DFT results

* film of InP(110) on AlAs(110): r²SCAN+rVV10 with HSE06 band edges (remark: this method missed its lab check) conduction band offset E_c(film) − E_c(substrate) -0.38 eV
* C24H14 (space group #14): r²SCAN+rVV10 shifted to the HSE06 gap n (λ = 589 nm, E at 25° to a) 0.62, principal refractive index at 589 nm (axis inclined 26° to c) 1.96, refractive index n_b at 589 nm 2.06
* Ti3FeAl3Ge2 (space group #189): r²SCAN mean net atomic charge of Ti from Bader analysis 1.27 e, mean net atomic charge of Fe from Bader analysis -3.72 e, mean net atomic charge of Al from Bader analysis 1.55 e, mean net atomic charge of Ge from Bader analysis -2.38 e
* SrPtSe2 (space group #63): r²SCAN D_calc 6.93 g/cm^3, decomposition energy (negative if stable) 158 meV/atom, cohesive energy (E_coh) 4.36 eV per atom